PBEsol predicts that La4CuPdSn8 (space group Cm) has a mean Cu–neighbor distance (5 nearest neighbors) of 2.598 Å and a mean Pd–neighbor distance (5 nearest neighbors) of 2.649 Å.